First-principles data

## ordered AlAs$_{0.6}$Sb$_{0.4}$ (No. 5)
PBE results
unit cell volume (20 atoms): 520.7 Å³

## AgBSi$_4$N$_4$ (No. 215)
BLYP results
unit cell volume (Z = 1): 306.8 Å³

## ordered Si$_{0.5}$Ge$_{0.5}$ (No. 119)
Tersoff (force field) results
unit cell volume (12 atoms): 255.3 Å³

## CaIrGaAl (No. 12)
r2SCAN results
unit cell volume (Z = 4): 315.3 Å³

## FeCo$_3$Pt$_2$ (No. 10)
PBEsol results
unit cell volume (Z = 1): 73.87 Å³

## BaSr$_4$N$_2$O$_2$ (No. 12)
r2SCAN+D3(BJ) results
unit cell volume (18 atoms): 385.2 Å³

## Rb$_3$K$_2$CuAs$_2$ (No. 166)
r2SCAN+D4+SOC results
unit cell volume (hexagonal axes): 776.0 Å³
number of formula units Z: 3

## CsPbBrCl$_2$ perovskite (No. 123)
PBEsol results
unit cell volume (5 atoms): 185.4 Å³

## cadmium tetraphosphide (No. 14)
r2SCAN+rVV10 results
unit cell volume: 204.0 Å³
number of atoms in the cell: 10

## ordered Al$_{0.5}$Ga$_{0.5}$As (No. 156)
PBEsol results
unit cell volume: 91.22 Å³
number of atoms in the cell: 4

## Lu$_3$HgN (No. 221)
r2SCAN results
unit cell volume (Z = 1): 99.75 Å³
volume per atom: 19.95 Å³

## ZnInGeN$_3$ (No. 156)
r2SCAN results
unit cell volume (6 atoms): 78.90 Å³
volume per atom: 13.15 Å³